Tl2Ba2CuO6 (I4/mmm) by r²SCAN → calculated energy band gap 0.00 eV
cubic CdO2 by r²SCAN → principal EFG component V_zz at the Cd site 0.41 ×10²¹ V/m², η of the EFG at Cd 0.00, principal EFG component V_zz at the O site 28.8 ×10²¹ V/m², η of the EFG at O 0.00, magnitude of e²qQ/h at the O site 17.8 MHz, highest ν_NQR(O) 5.34 MHz
rhombohedral Ba2SrTeO6 (R-3, rhombohedral) by r²SCAN → F_vib(50 K) 55 meV per atom, F_vib(100 K) 51 meV per atom, F_vib(200 K) 37 meV per atom, F_vib(298 K) 14 meV per atom, F_vib(600 K) -94 meV per atom, F_vib(1000 K) -295 meV per atom
tetragonal ZrIr2Zn (P4/mmm, tetragonal), +1.5% isotropic strain within the (110) plane by HSE06 → softest optical mode frequency at q = 0 (negative if unstable) 128.2 cm-1
AlN, sulfur-vacancy pair (SN–VN) by PBE0 (remark: S_N–v_N(+4) may not be converged) → E_b (positive if bound) for S_N^+1 + V_N^+3 → (S_N–V_N)^+4 -1.25 eV
hexagonal Hf4AgZnN2 (P-6m2, hexagonal) by HSE06 → calculated energy band gap 0.00 eV
Sc2MgHf (R-3m) by r²SCAN → volume-normalized absorption cross section of a small nanosphere in water (400–700 nm) 19 μm²/μm³, volume-normalized absorption cross section of a small nanosphere in water (700–1350 nm) 5.0 μm²/μm³
Ba2Cu2HfSe5 (C2/m) by r2SCAN and r2SCAN+rVV10 → high-frequency dielectric constant 8.56, ionic permittivity 18.8, refraction index 2.93, birefringence magnitude 0.415, reflectivity below the band gap 0.241, electronic polarizability 42.0 Å³ per formula unit
h-BN, phosphorus interstitial defect (P_i) by DD-RSH-CAM → ZPL energy for hole capture by the -1 charge state 3.55 eV, relaxation energy for hole capture in charge state -1 0.79 eV, mean phonon energy of the q → q + 1 hole-capture transition with q = -1 101 meV, lower bound on the HR factor for hole capture at charge -1 7.8, classical barrier ΔE_b for non-radiative hole capture in the -1 charge state 2.39 eV, E_em (radiative h⁺ capture, initial charge -1) 2.75 eV
4H-Ag (P63/mmc), -2.4% uniaxial strain along [11-20] by HISS → softest optical mode frequency at q = 0 (negative if unstable) 40.97 cm-1
V8MoCr2 (C2/m), (010) surface by r²SCAN → specific surface energy 2.61 J m⁻²
trigonal Ba3MgTa2O9 (P-3m1, trigonal) by r²SCAN → Pugh ratio (K/G) 1.61, longitudinal wave speed c_L 5.92 km s⁻¹, shear-wave speed c_s 3.45 km s⁻¹, Debye-averaged speed of sound 3.83 km s⁻¹, T_D 476 K, κ_L,min 1.2 W m⁻¹ K⁻¹
Ru2Si on AlSb(001) by r²SCAN → energy per unit interface area 1.19 J m⁻²
monoclinic C7H8Br3N (P2_1/c, monoclinic) by r2SCAN+rVV10 → average Bader volume of C 10.0 Å3, average Bader volume of H 5.3 Å3, average Bader volume of N 13.5 Å3, average Bader volume of Br 36.3 Å3
rhombohedral Li4DyY3S8 (R-3m, rhombohedral) by r²SCAN → effective mass of conduction electrons within the a–b plane 0.47 m₀, electron effective mass along the c axis 0.58 m₀
orthorhombic Zr2BN (Cmcm, orthorhombic) by r²SCAN → average volume per atom 12.9 A^3/atom